CeCu₂Si₂ in I4/mmm, no. 139, neutral cerium-site vacancy, 25-site supercell, all Δμ = 0 relative to the elemental phases | DFT-PBEsol | defect formation energy 4.53 eV